Calculated properties

Formula	Space group	Theory	Remark	Result
VSnS4	P-3m1	PBE+rVV10L	another spin order may be lower	total magnetic moment 1.00 μB/formula unit
YFe3Ga4O12	C2	DFT (r2SCAN)	another spin order may be lower	magnetic moment 5.0 μB/formula unit
Ca3YAlTi3O12	Pc	B3LYP	-	net magnetic moment 0.00 μB/formula unit
B<sub>2</sub>C<sub>16</sub>Ca	C2/m, No. 12	DFT (r2SCAN)	-	total spin moment per formula unit 0.00 μB
LiMnO<sub>6</sub>Te<sub>2</sub>	P2<sub>1</sub>/c, No. 14	DFT (PBE)	-	magnetic moment 0.00 μB per formula unit
H<sub>2</sub>Mg<sub>2</sub>Pd	I4/mmm, No. 139	DFT (r2SCAN)	-	net magnetic moment 0.00 μB per formula unit
Li2ZnSiO4	I-42m	r²SCAN+U	-	total spin moment per formula unit 0.00 μB
iron germanium telluride (Fe<sub>3</sub>GeTe<sub>2</sub>)	P6<sub>3</sub>/mmc, No. 194	HSE06+D3(BJ)	-	magnetic moment 7.96 μB per formula unit
CrFe<sub>2</sub>Ti	P4/mmm, No. 123	WC	another spin order may be lower	total spin moment per formula unit 1.82 μB
K2MgCoF6	P4/mmm	r²SCAN+U	-	total spin moment per formula unit 0.00 μB
lithium manganese(II) phosphate (LiMnPO<sub>4</sub>)	I-4, No. 82	DFT (PBEsol)	other calculations of this phase find no net moment	total spin moment per formula unit 5.00 μB
Li5Cr2As4	I-4	DFT (PBE)	-	total magnetic moment 5.00 μB per formula unit
BBeO<sub>5</sub>ScSr	Cm, No. 8	DFT (r2SCAN)	-	net moment 0.00 μB/formula unit
Be<sub>11</sub>CP<sub>6</sub>	P1, No. 1	r²SCAN+rVV10	-	total spin moment per formula unit 0.00 μB
PbF2	Fm-3m	DFT (r2SCAN)	-	net magnetic moment 0.00 μB/formula unit
KNa3WO5	C2/m	r²SCAN+rVV10	-	net magnetic moment 0.00 μB per formula unit